* Ag₂BeSiTe₄ in No. 82: a photovoltaic cell's simulation (drift-diffusion, with HSE06's gap and AMSET on r2SCAN's bands) laser power converter efficiency at a wavelength of 520 nm 42.1 %, fill factor (FF) under a 520 nm laser 85 %, I_sc per watt of incident laser power at 520 nm 417 mA/W, Voc (520 nm laser) 1.18 V